- Ag2Br4Cl [C2/m]: r2SCAN+rVV10 CIELAB lightness L* 55, CIELAB red-green coordinate a* -2, CIELAB b* 0.00, chroma (C*ab) 2
- AlBaF6 [R-3m]: r²SCAN CIELAB lightness L* 12